SevenNet-l3i5+D3(BJ) (machine-learned potential) run on antifluorite dimagnesium germanide finished: volume of the unit cell (Z = 4) = 254.2 Å³
BEEF-vdW run on GdAg2 (I4/mmm) finished: cell volume (6 atoms) = 139.6 Å³
DFT (PBE) run on BaCd3Se4 (Pm-3m) finished: volume of the unit cell = 223.7 Å³, number of atoms in the cell = 8, volume per atom = 27.97 Å³
DFT (r2SCAN) run on TaZrNbN3 (P3m1) finished: unit cell volume = 66.60 Å³, number of atoms in the cell = 6
MACE-MPA-0 (machine-learned potential) run on HfMoN2 (P-3m1) finished: volume of the conventional unit cell (4 atoms) = 45.07 Å³, volume per atom = 11.27 Å³
MACE-MPA-0 (machine-learned potential) run on CuAg5ZnO8 (Immm) finished: unit cell volume (Z = 2) = 464.7 Å³
MS0 run on Be3Hg2ZnTe6 (P3m1) finished: unit cell volume (12 atoms) = 326.1 Å³
DFT (r2SCAN) run on Al5PBi2Sb2 (R3m) finished: conventional cell volume (hexagonal axes) = 856.9 Å³, number of atoms in the cell = 30